Calculated properties

6H-perovskite Ba3CaSb2O9 (100), terminated by a half-occupied layer of O over a half-occupied layer of O and O by r²SCAN → calculated Eg(surface) 3.25 eV
Ca4O(PO4)2 (P21), (100) surface, ending in Ca over CaO, 2 O and O by r²SCAN → calculated Eg(surface) 3.06 eV
CoPO3F·3H2O (P-1), (010) surface, ending in H over H and F by r2SCAN+U+rVV10 → calculated Eg(surface) 3.54 eV
Na2BaMg(PO4)2 (10-10) (P-3, trigonal), terminated by O over NaPO by r²SCAN → calculated Eg(surface) 4.07 eV